We ran r2SCAN+U+rVV10 on Cu2PuI8 [C2/m] and found that its net moment is 0.0 μB/atom.